DFT results

formula; functional; interfacial energy [J/m^2]
AuZn deposited on GaAs (001); r²SCAN; 0.79
Pt deposited on InGaP2 (110); r²SCAN; -1.47